First-principles data

Crystal & Symmetry & Functional & Cell volume V (hexagonal axes) [Å³] & Number of formula units Z & Volume per atom [Å³] \\
\hline
rhombohedral Sr2BeSi & R3m, No. 160 & DFT (r2SCAN) & 358.6 & 3 & 29.88 \\